Calculated properties

- RbK2I3 (space group No. 164): HSE06 unit cell volume 285.1 Å³, number of formula units Z 1
- Cr2SbS2 (space group No. 11): r2SCAN unit cell volume 198.5 Å³, number of atoms in the cell 10, volume per atom 19.85 Å³
- Si3GeC6 (space group Cm): r2SCAN unit cell volume 203.2 Å³, number of formula units Z 2, volume per atom 10.16 Å³
- Mg2GeO4 (space group No. 55): rigid-ion Morse (force field) unit cell volume (Z = 2) 138.8 Å³, volume per atom 9.911 Å³
- CsAuF4 (space group P4/mbm): r2SCAN unit cell volume (Z = 2) 258.2 Å³
- Ba3Zn2Ga4 (space group P-6m2): r2SCAN unit cell volume (Z = 2) 516.6 Å³
- ordered Na0.5Li0.5NbO3 (space group No. 146): SevenNet-l3i5 (machine-learned potential) unit cell volume (hexagonal axes) 376.4 Å³, number of atoms in the cell 30, volume per atom 12.55 Å³
- Ge2CSi5 (space group I-4): SCAN+rVV10 unit cell volume (Z = 2) 278.8 Å³
- YMg11 (space group No. 141): r2SCAN unit cell volume (Z = 4) 1144 Å³
- KH2OCl (space group Pmma): HSE06 unit cell volume 190.4 Å³, number of formula units Z 2
- Mo3AlC (space group No. 63): r2SCAN unit cell volume 270.2 Å³, number of atoms in the cell 20, volume per atom 13.51 Å³
- Hf4Ru5In (space group No. 123): vdW-DF3-opt1 unit cell volume 165.1 Å³, number of formula units Z 1
- ferroelectric LiNbO3 (space group No. 161): PBEsol unit cell volume (hexagonal axes) 315.2 Å³, number of formula units Z 6, volume per atom 10.51 Å³
- NbRhCo2 (space group P4/mmm): PBEsol unit cell volume 49.98 Å³, number of formula units Z 1, volume per atom 12.49 Å³
- MgCd3O4 (space group Pm-3m): PBEsol unit cell volume 99.03 Å³, number of formula units Z 1, volume per atom 12.38 Å³
- Ta3VC4 (space group No. 47): r2SCAN unit cell volume 85.62 Å³, number of atoms in the cell 8